Computed values

When Co3 Sb1 Sn5 in #10 is calculated with r2SCAN meta-GGA, the energy above the ground-state hull is 101 meV atom⁻¹, the atomisation energy per atom is 3.59 eV atom⁻¹, the total DOS at the Fermi energy is 0.45 per eV per atom, the bare Sommerfeld coefficient is 9.54 mJ/(mol K²), the mass density is 7.70 g/cm^3 and the formation energy per atom including spin-orbit coupling is 0.081 eV atom⁻¹.
We ran r2SCAN meta-GGA on Au2 Ca1 Ga1 Mg1 in #119 and found that its energy above the ground-state hull is 69 meV atom⁻¹, its atomisation energy per atom is 3.34 eV atom⁻¹, its total DOS at the Fermi energy is 0.47 per eV per atom, its bare Sommerfeld coefficient is 5.60 mJ/(mol K²), its mass density is 8.32 g/cm^3 and its formation energy per atom including spin-orbit coupling is -0.659 eV atom⁻¹.